rhombohedral Cs₂MnSn₃O₈ (R3m) / r2SCAN+U / energy above hull 0.0 meV/atom / density 5.23 g/cm³ / formation energy with spin-orbit coupling -1.919 eV/atom
GeSi2 (P-3m1) / r2SCANh / computed band gap 1.18 eV
amorphous Sn40Zn29Al18Ga13 oxide / r2SCAN+rVV10 (remark: a learned potential made the glass) / density 5.67 g/cm³
La6Ti2O5S8 (P21/m) / r2SCAN (remark: has imaginary modes; without LO-TO splitting) / highest zone-center phonon 719 cm⁻¹